Crystal; Space group; Case; Method; Remark; Net moment [μB/atom]
rhombohedral Li₃CaCrN₃ (lithium calcium chromium nitride); #148; -; r2SCAN meta-GGA; -; 0.00
tetragonal EuNi₉Si₂ (europium nickel silicide); #141; -; r2SCAN meta-GGA; -; 0.49
tetragonal Cr₃NiN (chromium nickel nitride); #115; keeping the Cr₃PtN lattice; DFT (PBEsol); -; 0.00
triclinic LaY₃Hf₂Ta₂N₁₀; #1; -; HSEsol; -; 0.00
tetragonal KNaMnH₆ (potassium sodium manganese hydride); #131; -; HSE06+SOC; -; 0.33
monoclinic Ba₃PaPu₂O₉ (barium protactinium plutonium oxide); #12; -; r2SCAN+U; -; 0.00
monoclinic Ba₁₀Tb₂₀O₃₉(O₂); #6; -; r2SCAN meta-GGA; 4f moments left out; 0.00
rhombohedral Ni₃Cr₄NbO₁₂ (nickel chromium niobium oxide); #146; -; r2SCAN+U; the magnetic order is undecided; 0.00